Calculated properties

HSE06+D3 run on HfPt2S2Se4 (space group P3m1), at 1 GPa finished: a = 3.655 Å, c lattice constant = 16.37 Å, mass density = 8.318 g/cm3, nearest-neighbor distance averaged over all atoms = 2.493 Å, smallest first-neighbour distance of sulfur = 2.411 Å, longest S–X distance (X = first-shell neighbor) = 2.523 Å
r2SCAN run on AgBiCu4 (space group F-43m) finished: a = 7.119 Å
r2SCAN run on Ge11Si5 (space group Cm), antimony substituting for germanium (Sb_Ge) (site 2 of 11), 4.55% Sb finished: a = 26.03 Å, unit-cell parameter b = 3.977 Å, c lattice constant = 6.926 Å, avg. dopant–NN distance (4 neighbors) = 2.624 Å, lattice volume change on a per-atom basis = 1.935 %
r2SCAN run on BePbS2 (space group R-3m), at 1.5 GPa finished: a = 3.620 Å, c lattice constant = 19.44 Å, mass density = 6.328 g/cm3, nearest-neighbor distance averaged over all atoms = 2.537 Å
r2SCAN run on CeCu2Si2 (space group I4/mmm), at 4 GPa finished: a = 4.025 Å, c lattice constant = 9.656 Å, mass density = 6.867 g/cm3, nearest-neighbor distance averaged over all atoms = 2.496 Å, smallest first-neighbour distance of copper = 2.367 Å, longest Cu–X distance (X = first-shell neighbor) = 2.367 Å [experimental value: CeCu2Si2 (ThCr2Si2 type, I4/mmm) at ambient pressure: a = 4.1, c = 9.924 Å (powder, 300 K, X-ray diffraction)]
r2SCAN run on La2Pt6PdB (space group R-3m), Ga substituting for Pt, 1 in 24 finished: a = 5.598 Å, c lattice constant = 20.66 Å, ⟨d_NN⟩ at the dopant site = 2.263 Å, lattice volume change on a per-atom basis = -0.124 %
HSE06+D3 run on Cl2CrO2 (space group P2_1) finished: a = 6.528 Å, unit-cell parameter b = 5.054 Å, c lattice constant = 7.292 Å, mass density = 2.228 g/cm3, nearest-neighbor distance averaged over all atoms = 1.768 Å, angle β between the conventional lattice vectors a and c = 106.3 °
r2SCAN run on Cr4N (space group Cmmm) finished: a = 5.528 Å, unit-cell parameter b = 6.840 Å, c lattice constant = 2.727 Å, mass density = 7.152 g/cm3, nearest-neighbor distance averaged over all atoms = 1.922 Å, smallest first-neighbour distance of nitrogen = 1.916 Å